formula; space group; functional; result
TlCu3Se2; C2/m; r²SCAN+rVV10; unit cell volume (Z = 4) 459.8 Å³
Ac4CdP4Te; P3m1; r2SCAN; "unit cell volume 318.6 Å³; number of atoms in the cell 10"
CrNi4Au3; I4/mmm; PET-OMat-S (machine-learned potential); "unit cell volume 217.3 Å³; number of formula units Z 2; volume per atom 13.58 Å³"
tellurium hexafluoride; R-3; r²SCAN+rVV10; "unit cell volume (hexagonal axes) 288.3 Å³; number of atoms in the cell 21"